{"formula": "SbGa3N2As2", "sg": "P3m1", "xc": "MS-PBEl", "cell volume V (8 atoms) [Å³]": 138.0, "volume per atom [Å³]": 17.25}
{"formula": "Au2GeTe3", "sg": "Imm2", "xc": "r2SCAN+rVV10", "unit-cell volume (12 atoms) [Å³]": 359.0}